## SrY2Ag2 (P4/mbm)
DFT-r2SCAN results
bare Drude plasma energy: 2.38 eV
unscreened plasma energy (minimum over polarisation directions): 2.21 eV
energy of the lowest plasmon mode: 10.68 eV
plasmonic FOM (−Re ε/Im ε) at 633 nm: 0.75
α<sub>s</sub> (opaque sample): 37 %
VLT (10 nm film): 45 %